DFT results

1. orthorhombic MnGa (space group Cmcm): TM (remark: another spin order may be lower) magnetic moment per formula unit 3.06 μB
2. ZrTiCo6Al4 (space group I4/mmm): r2SCAN meta-GGA (remark: another spin order may be lower) magnetic moment per formula unit 2.99 μB
3. Hf2Cu3Ga (space group R-3m): HSE06 hybrid DFT (remark: another spin order may be lower) magnetic moment per formula unit 2.48 μB
4. tetragonal CaLaFeO4 (space group I4mm): r2SCAN+U magnetic moment per formula unit 0.00 μB
5. V2Zr2S5Se3 (space group Pm): r2SCAN+D3(BJ) (remark: another spin order may be lower) magnetic moment per formula unit 2.09 μB
6. orthorhombic BiPd3O6 (space group Cmmm): r2SCAN meta-GGA magnetic moment per formula unit 0.00 μB
7. monoclinic CuCoAsO5 (space group P21/c): r2SCAN+U+rVV10 (remark: the magnetic order is undecided) magnetic moment per formula unit 0.00 μB
8. orthorhombic LuOs2B2 (space group Fddd): r2SCAN meta-GGA magnetic moment per formula unit 0.00 μB